Simulation summary

Crystal & Space group & Theory & Result \\
\hline
LuMgPd & P-62m & r²SCAN & mass per unit volume 8.23 g/cm^3; energy above the convex hull of competing phases -12 meV atom⁻¹; cohesive energy 4.06 eV atom⁻¹; density of states at the Fermi level 0.65 per eV per atom \\
LiPdAl2 & Fm-3m & r²SCAN & mass per unit volume 4.99 g/cm^3; cohesive energy 3.87 eV atom⁻¹; density of states at the Fermi level 0.22 per eV per atom \\
LaCCl & C2/m & r²SCAN+rVV10 & mass per unit volume 4.46 g/cm^3; energy above the convex hull of competing phases 33 meV atom⁻¹; cohesive energy 5.96 eV atom⁻¹; density of states at the Fermi level 0.34 per eV per atom \\
Rh2CuSi & Pnma & r²SCAN & mass per unit volume 9.43 g/cm^3; energy above the convex hull of competing phases 99 meV atom⁻¹; cohesive energy 5.34 eV atom⁻¹; density of states at the Fermi level 0.69 per eV per atom \\
Au2O(SeO3)2 & Pba2 & r²SCAN & mass per unit volume 6.89 g/cm^3; energy above the convex hull of competing phases 80 meV atom⁻¹; cohesive energy 3.29 eV atom⁻¹ \\
Pb3Te4 & R-3m & r²SCAN & mass per unit volume 7.76 g/cm^3; cohesive energy 2.80 eV atom⁻¹; density of states at the Fermi level 0.854 per eV per atom \\
La3Ga & Cmcm & r²SCAN & mass per unit volume 6.03 g/cm^3; cohesive energy 3.99 eV atom⁻¹; density of states at the Fermi level 1.15 per eV per atom \\
Mn2Ni2Al & I4/mmm & r²SCAN+rVV10 & mass per unit volume 6.90 g/cm^3; energy above the convex hull of competing phases 16 meV atom⁻¹; cohesive energy 4.48 eV atom⁻¹; density of states at the Fermi level 0.45 per eV per atom \\